At the HSE06 level, the complex formed by the H interstitial and the Ti vacancy in rutile TiO2 (remark: sensitive to the host's soft mode) shows an E_bind (V_Ti[4-] + H_i[+] → (V_Ti–H_i)[3-], energy released on pairing) of 0.59 eV.
According to HSE06, zinc scandium oxide (Zn2Sc2O5) (No. 160) has a computed direct gap Eg^dir of 4.26 eV and a computed fundamental gap including spin–orbit effects of 4.24 eV.